First-principles data

Crystal  Symmetry  System  Theory  Calculated absorber band gap in the cell [eV]
CdGeN2  I-42d, no. 122  light: 520, lifetime: 1, gap: G0W0, bands: semilocal  G0W0 from r²SCAN, with r²SCAN's spin-orbit correction  2.14